Calculations on Br5ClOs (No. 2) with r2SCAN+rVV10 yield an energy above the convex hull of 70 meV atom⁻¹, an E_coh per atom of 2.67 eV per atom, a crystal density of 5.06 g cm⁻³ and a formation energy with SOC of -0.195 eV per atom.